Simulation summary

Crystal; Symmetry; System; Functional; Remark; Result
AmO₃Pu; Pnma, #62; -; DFT-r2SCAN; -; energy of formation -3.28 eV/atom
H₄K₂Mg; I4/mmm, #139; Ba-for-K substitution (BaK), in equilibrium with the competing phases the host would decompose into; r²SCAN with HSE06 band edges; -; "formation energy with Fermi level at valence band top (charge +1) -2.74 eV; formation energy with Fermi level at valence band top (charge 0) 1.32 eV; formation energy with Fermi level at valence band top (charge -1) 5.91 eV; formation energy with Fermi level at valence band top (charge -2) 11.24 eV"
Sr5CaO6; C2/m; -; DFT-r2SCAN; -; mean electron mass 0.53 m_e
B₂Be₂CaFNaO₆; Cc, #9; -; DFT-r2SCAN; -; static permittivity 7.6
ordered In₀.₄Al₀.₆N; R3m, #160; -; evGW0@r²SCAN; -; theoretical smallest direct gap 2.075 eV
Ba₂BiInS₅; Cmc2₁, #36; p-type transport; r²SCAN + spin-orbit coupling; -; "highest power factor over relaxation time (300 K) 9.7 ×10¹⁰ W/(m K² s); highest power factor over relaxation time (600 K) 19 ×10¹⁰ W/(m K² s); highest power factor over relaxation time (900 K) 23 ×10¹⁰ W/(m K² s)"
CaFe2O4-type SrIn₂O₄(101) grown on hexagonal ZnO(10-10); -; -; r²SCAN+rVV10 with HSE06 band edges; -; "valence offset (film less substrate) -1.17 eV; conduction offset (film less substrate) -0.208 eV"
Ir8Ge; I4/mmm; -; DFT-r2SCAN; -; "lattice constant a 8.156 Å; lattice constant c 3.889 Å; density 20.67 g/cm³; mean distance to the nearest neighbour 2.683 Å; shortest distance from Ge to its first shell of neighbours 2.697 Å; longest distance from Ge to its first shell of neighbours 2.765 Å"
BiInIrO₆; P-31c, #163; -; DFT-r2SCAN; -; "mean phonon frequency 320 cm-1; Debye temperature of the mean phonon frequency 615 K; widest phonon gap 26 cm-1; zero point energy 59.6 meV/atom; isochoric specific heat at 298 K 0.291 J/(g K)"
Ba₂BiNdO₆; C2/m, #12; -; DFT-r2SCAN; -; "electron density of states mass 0.43 m_e; effective density of conduction states at 300 K 7.1e+18 per cm³; distance to the next conduction band 3.68 eV; hole mass 3.1 m_e; hole density of states mass 4.8 m_e; effective density of valence states at 300 K 2.6e+20 per cm³"
CdAlI4; P-1; -; r²SCAN+rVV10; -; "electrons per atom (filled shells, Cd 4d) 10; band centre from the valence band top (filled shells, Cd 4d) -7.56 eV; electrons per atom (filled shells, Al 3p) 1.8; electrons per atom (filled shells, I 5p) 5.3; band centre from the valence band top (filled shells, I 5p) -1.78 eV"
Cl₂Cs₄FH; P2/m, #10; -; r²SCAN+rVV10; -; "electron density of states mass 0.78 m_e; effective density of conduction states at 300 K 1.7e+19 per cm³; distance to the next conduction band 0.02 eV; hole mass 7.4 m_e; hole density of states mass 6.9 m_e; effective density of valence states at 300 K 4.6e+20 per cm³"
Mg3BN3; P63/m; -; DFT-PBEsol; -; "longitudinal speed of sound in a polycrystal 9.407 km/s; transverse speed of sound in a polycrystal 5.573 km/s; elastic Debye temperature 850.9 K"
Ba₃Ir₂O₇; I4/mmm, #139; -; DFT-r2SCAN; -; "elastic constant (C11) 245 GPa; elastic constant (C12) 131 GPa; elastic constant (C13) 74.8 GPa; elastic constant (C33) 224 GPa; elastic constant (C44) 50.5 GPa; elastic constant (C66) 69.2 GPa"
HgIn₄Te₃; C2/m, #12; -; DFT-r2SCAN; -; energy of formation -0.28 eV/atom
CuHfScSe₄; Imma, #74; vacancy on the Hf sublattice (VHf), at the chemical potential limit most favorable to the defect; r²SCAN with HSE06 band edges; -; "formation energy with Fermi level at valence band top (charge +2) 2.75 eV; formation energy with Fermi level at valence band top (charge 0) 2.84 eV; formation energy with Fermi level at valence band top (charge -4) 4.01 eV"
double perovskite O₆SbSr₂Y; -; -; DFT-HSE06; -; theoretical band gap 5.78 eV
Ba3La3Cu6O14; Fmm2; -; DFT-r2SCAN; -; "plasma frequency 1.70 eV; rms Fermi velocity 5.05 ×10⁵ m/s; resistivity times mean free path 86.6 ×10⁻¹⁶ Ω m²; lowest plasma frequency 0.14 eV; highest plasma frequency 2.92 eV; resistivity times mean free path along best axis 29.2 ×10⁻¹⁶ Ω m²"
Al₂PtRh; P4/mmm, #123; -; DFT-r2SCAN; -; "absorption of a small sphere in water (400 to 700 nm) 24 μm²/μm³; absorption of a small sphere in water (700 to 1350 nm) 5.8 μm²/μm³"
AlAuCuHf; F-43m, #216; lattice fixed to that of HfIrCuAl; MS0; -; "density of states within about 0.2 eV of the Fermi level 0.294 states/eV per atom; mean Fermi velocity 7.534 10⁵ m/s"
BaCa₁₁F₁₂O₁₂; P1, #1; -; DFT-r2SCAN; -; energy of formation -3.17 eV/atom
O₃SrTi; Imma, #74; antisite Ti on the Sr sublattice (TiSr); r²SCAN with HSE06 band edges; "further charges may be stable; By its imaginary polar vibration the perfect crystal would distort at 0 K, and these numbers are for the undistorted form"; transition level above valence band (+2/+1) 2.59 eV
Ca₅N₆Sn₂; C2/m, #12; -; DFT-r2SCAN; -; distance to the next valence band 0.03 eV
Al3O4F; Cc; at 300 K; DFT-r2SCAN; -; "lattice thermal conductivity 12 W/(m K); isotopically pure lattice thermal conductivity 12 W/(m K); lattice thermal conductivity in 100 nm grains 8.6 W/(m K); lattice thermal diffusivity 4.1 mm²/s; isochoric heat capacity 3.04 MJ/(m³ K); heat capacity weighted anharmonic linewidth percent of frequency 1.1"